Computed values

Compound  Symmetry  Functional  Bulk elastic modulus [GPa]
SrIn2O4  Pnma  r2SCAN+rVV10  151
TcC4H6S4  #12  r2SCAN+rVV10  14